DFT results

Crystal; Space group; Theory; Total spin moment per formula unit [μB]
C40 CrSi2; P6222; r²SCAN; 0.00